According to DFT (r2SCAN), Sc₃ZrN₄ in Pm3̄m has an enthalpy of formation of -2.2 eV per atom.
According to DFT (PBEsol), α-Mn₂O₃ in Ia3̄ has an enthalpy of formation of -1.6 eV per atom. As measured, it has a formation enthalpy of -958 kJ/mol, or -1.99 eV/atom (cubic, 298 K).
According to DFT (PBEsol), TaVSe₅ in P1̄ has an enthalpy of formation of -0.5 eV per atom.
At the BEEF-vdW level, CaMgSb in I4/mmm shows an enthalpy of formation of -0.7 eV per atom.
At the DFT (r2SCAN) level, K₄As₂O₅ in Cm shows an enthalpy of formation of -1.7 eV per atom.
According to DFT (r2SCAN), TiMn2C2 in P-3m1 has an enthalpy of formation of -0.4 eV per atom.
At the r²SCAN+rVV10 level, Cs2PbBr2Cl4 in I4/mmm shows an enthalpy of formation of -1.6 eV per atom.
At the r²SCAN+rVV10 level, Zr₂O₂SeS in P4/nmm shows an enthalpy of formation of -2.7 eV per atom.
At the DFT (r2SCAN) level, Ti₃Ta₂NbMn₆Ge₅Si in Amm2 shows an enthalpy of formation of -0.5 eV per atom.
According to DFT (r2SCAN), KNa₂TlCl₄ in P2/m has an enthalpy of formation of -1.9 eV per atom.
At the SCAN level, SrCdCu₂As₂ in P3̄m1 (remark: doubtful: it includes the strain energy of another functional's geometry) shows an enthalpy of formation of -0.5 eV per atom.
According to DFT (r2SCAN), PbIrO4 in P1 has an enthalpy of formation of -0.9 eV per atom.
At the DFT (r2SCAN) level, Pd₂AuSe₃ in P3̄m1 shows an enthalpy of formation of -0.3 eV per atom.
At the r²SCAN+SOC level, Y₃Pd₂Cu in P4/mmm shows an enthalpy of formation of -0.7 eV per atom.
According to DFT (r2SCAN), Fe₃GaSi₂ in P6/mmm has an enthalpy of formation of -0.2 eV per atom.
At the r²SCAN+U level, Sc₂V₄O₉ in C2/c shows an enthalpy of formation of -3.0 eV per atom.